Simulation summary

| Compound | Space group | Case | Method | Result |
|---|---|---|---|---|
| MnAu<sub>6</sub>Zn<sub>8</sub> | R-3 | - | r2SCAN | avg. Bader charge (Mn) 0.97 e; avg. Bader charge (Au) -0.87 e; avg. Bader charge (Zn) 0.53 e |
| Pd<sub>4</sub>CuAl<sub>5</sub> | P4/mmm | - | r2SCAN | hyperbolic bandwidth 0.00 eV; mean imaginary dielectric constant ε₂ due to interband transitions at wavelengths of 800 to 2500 nm 24 |
| (10-11)-oriented NaInS<sub>2</sub> surface | R-3m | half a layer of Na termination above S, from the bulk band edges | r2SCAN | valence band maximum below the vacuum level 5.40 eV |
| C<sub>14</sub>H<sub>13</sub>Cl<sub>2</sub>NO<sub>4</sub> | P-1 | - | r2SCAN+rVV10 | m<sub>e</sub>* (3° from [100]) 5.3 m_e; electron m* at 20° relative to the c axis 8.1 m_e; electron effective mass m* along a direction tilted 19° from the reciprocal axis b* 14 m_e |
| Nb4C3N | P2/c | - | r2SCAN | formation energy -0.79 eV atom⁻¹ |
| C<sub>8</sub>H<sub>9</sub>FN<sub>6</sub>O | P-1 | - | r2SCAN+rVV10 | energy spacing of the two uppermost valence bands 0.16 eV |
| Rb2TcBr4Cl2 | I4/mmm | - | r2SCAN+rVV10 | formation energy -1.46 eV atom⁻¹ |
| C4F12P2 | P-1 | at 1 GPa | r2SCAN+D3(BJ) | lowest optical phonon frequency at Γ (imaginary shown as negative) 25.07 cm⁻¹ |
| CuAg3Ge2S6 | P1 | - | PET-OMAD-S (machine-learned potential) | shear sound speed (polycrystalline) 1.869 km s⁻¹; θ<sub>D</sub> from the mean sound velocity 229.2 K |
| Sn<sub>2</sub>Ge<sub>4</sub>Te<sub>7</sub> | R-3m | - | r2SCAN+rVV10 | V/N 28.8 A^3/atom |
| MgAlFe2Ni4C2 | I4/mmm | - | PBEsol | bulk modulus 222 GPa |
| Ba<sub>2</sub>PdPt<sub>2</sub> | Immm | - | r2SCAN | real part of the relative permittivity at 633 nm 4.4; imaginary dielectric function ε<sub>2</sub>(633 nm) 11 |